Computed values

Mobile holes (h⁺) in ordered BaTe0.2Se0.8 (Immm, No. 71) was studied in r2SCAN + SOC, where its (PF/τ)_max (300 K) equals 8.2 ×10¹⁰ W/(m K² s), its (PF/τ)_max (600 K) equals 22 ×10¹⁰ W/(m K² s) and its (PF/τ)_max (900 K) equals 31 ×10¹⁰ W/(m K² s).